formula; space group; functional; result
gold (Au); -; DFT-PBE; "volume of the unit cell 71.74 Å³; number of atoms in the cell 4"
Nb₆PdPt; Pm3̄; hybrid DFT (HSE06); volume of the unit cell (8 atoms) 136.4 Å³
BaGdAuSe₂S; Cmcm; r²SCAN+rVV10; volume of the unit cell (Z = 4) 613.7 Å³
InNaO; P-42m; DFT (r2SCAN); volume of the unit cell (Z = 4) 257.1 Å³
V₆RhSn; Pm3̄; DFT (r2SCAN); volume of the unit cell (Z = 1) 114.1 Å³
Nb₂IrAl₅; C2/m; r²SCAN+D3(BJ)-ATM; volume of the unit cell (16 atoms) 250.5 Å³
SnCdSeTe; Pm; rev-vdW-DF2; "volume of the unit cell 223.6 Å³; number of atoms in the cell 8"
Pb₂SnSe₂Te; P3̄m1; r²SCAN+SOC; "volume of the unit cell 181.5 Å³; number of formula units Z 1; volume per atom 30.25 Å³"
Ba3AsBr3; Pm-3m; DFT-PBEsol; volume of the unit cell (Z = 1) 277.3 Å³
ordered Cd₀.₅Hg₀.₅S₀.₅Se₀.₅; R3m; PW91; "volume of the unit cell (hexagonal axes) 340.6 Å³; number of atoms in the cell 12"
AgInCl₄; C2/m; PET-OMAD-S+D3(BJ) (machine-learned potential); "volume of the unit cell 279.9 Å³; number of atoms in the cell 12"
hexaindium heptasulfide (In₆S₇); P2₁/m; PET-MAD-S 1.6 (machine-learned potential); "volume of the unit cell 606.8 Å³; number of atoms in the cell 26"
NdNi₄B; P6/mmm; DFT (r2SCAN); volume of the unit cell (12 atoms) 151.1 Å³
FeThI₅Br; P1; r²SCAN+U+rVV10; "volume of the unit cell 302.5 Å³; number of formula units Z 1"
MnHfN₂; I4₁/amd; r²SCAN+U; "volume of the unit cell 185.3 Å³; number of formula units Z 4; volume per atom 11.58 Å³"
InGa2N3; P3m1; DFT-PBEsol; "volume of the unit cell (6 atoms) 76.22 Å³; volume per atom 12.70 Å³"